Simulation summary

[LDA] antiperovskite Ca3SnO [Pm-3m]: volume of the conventional unit cell (Z = 1) = 104.0 Å³
[r²SCAN] HfS2 (hafnium(IV) sulfide) [Pnma]: volume of the conventional unit cell (Z = 4) = 214.6 Å³, volume per atom = 17.88 Å³
[PET-MAD-S 1.6 (machine-learned potential)] anatase-type tin(IV) oxide [I4_1/amd]: volume of the unit cell = 164.0 Å³, number of atoms in the cell = 12, volume per atom = 13.67 Å³
[r²SCAN] SrSc2Ni9 [R-3m]: volume of the conventional unit cell (hexagonal axes, Z = 3) = 490.7 Å³
[MACE-MPA-0 (machine-learned potential)] AuBO2 [I-42d]: cell volume = 162.7 Å³, number of formula units Z = 4
[HSE06] cubic double perovskite lead scandium tantalum oxide: volume of the conventional unit cell = 536.0 Å³, number of formula units Z = 4
[PBEsol] fcc elemental potassium: cell volume (4 atoms) = 282.0 Å³
[HSE06] CuAlI4 [I-4]: cell volume (12 atoms) = 483.7 Å³, volume per atom = 40.31 Å³
[SevenNet-0 (machine-learned potential)] ScZn2 [P6/mmm]: volume of the unit cell = 52.74 Å³, number of formula units Z = 1, volume per atom = 17.58 Å³
[PBEsol] ZrNiCuSi2 [I-4m2]: cell volume V (Z = 2) = 136.8 Å³, volume per atom = 13.68 Å³
[PBE] CaZn2Pd3 [P6/mmm]: unit cell volume (6 atoms) = 109.4 Å³
[r2SCAN+U] Ni6Fe2O9 [P-31m]: unit cell volume = 164.1 Å³, number of atoms in the cell = 17, volume per atom = 9.650 Å³